First-principles data

Calculations on rubidium thallium uranium iodide (RbTl2UI6) (space group R3) with r2SCAN+U yield a spontaneous magnetization of 0.069 T.

Calculations on MgZn6Ga2 (space group Immm) with r²SCAN yield a bare Drude plasma energy of 7.80 eV, a minimum unscreened ħω_p over polarizations of 7.50 eV, a lowest bulk plasmon energy of 12.79 eV, a −ε1/ε2 at 633 nm of 1.6, a solar absorptance of an opaque sample of 15 % and a visible light transmittance of a 10 nm film of 12 %.

Calculations on intermetallic Sc4AgAu3 (space group R-3m) with r²SCAN yield a Fermi-level density of states of 0.60 per eV per atom.

With r²SCAN, we obtain for cesium bismuth protactinium oxide (Cs3BiPa2O9) (space group P-3m1) a shortest Bi–O distance of 2.17 angstrom, a shortest Pa–O distance of 2.19 angstrom and a shortest Cs–O distance of 3.09 angstrom.

With r2SCAN with HSE06 band edges, we obtain for the O_{Se} defect in FeSbSe (space group P21/c) a zero-phonon line (ZPL) for hole capture at q = +1 of 0.64 eV, an E_rel (h⁺ capture at q = +1) of 0.18 eV, a ⟨ħω⟩ (h⁺ capture, initial q = +1) of 25 meV, a lower bound on the Huang–Rhys factor S for hole capture in charge state +1 of 7.2, a classical barrier for nonradiative hole capture in charge state +1 of 0.30 eV and a vertical emission energy for radiative hole capture by the +1 state of 0.46 eV.

Calculations on CdHgZn2Se4 (space group P3m1) (+4.5% shear strain between [11-20] and [1-100]) with Stillinger-Weber (force field) yield a wavenumber of the lowest-lying optical phonon at the Brillouin zone centre (negative if imaginary) of 40.64 1/cm.

In experiments on unstrained PbTe (Fm-3m), a = 6.46 Å (single crystal, 300 K) and the density is 8.16 g/cm³ (given as specific gravity). Calculations on rock-salt PbTe (space group Fm-3m) (+3.6% uniaxial strain along [111]) with r²SCAN yield a unit-cell parameter a of 6.564 angstrom, a D_calc of 7.874 g/cm³, a mean nearest-neighbor separation of 3.282 angstrom, a shortest bond length from Pb to its first coordination sphere of 3.282 angstrom, a longest Pb bond length in the first coordination shell of 3.282 angstrom and an average strain perpendicular to the loading direction of -1.163 %.

Calculations on amorphous Fe0.53Co0.33Y0.14 with r²SCAN (remark: a learned potential made the glass) yield a material density of 7.20 g/cm³.

Calculations on an Er3Si5/BeTe(110) stack with r2SCAN with HSE06 band edges (remark: this method failed a lab check: a barrier's change between two contacts on one III–V crystal; this method failed a lab check: a barrier's change between two nitrides or other such compounds on Si or Ge; 4f levels left out) yield a ΦBn of 1.74 eV and a ΦBp of 0.670 eV.

With r²SCAN, we obtain for a random solid solution of In0.5Sc0.5TaO4 (space group P2/c) a ΔE_mix of 2.5 meV atom⁻¹, a solid-solution interaction parameter W of 0.061 eV per shared site, a D_calc of 7.57 g/cm³ and a relative volume deviation from Vegard's law of 0.0 %.

Calculations on intermetallic HfWCu (space group P4/nmm) with AM05 yield a mean atomic volume of 15.8 Å³/atom.

With GGA-PBEsol, we obtain for intermetallic Y3Ni2MnAl3 (space group P-62m) (parallel (FM) spin order) a magnetic moment of 0.31 Bohr magnetons per atom.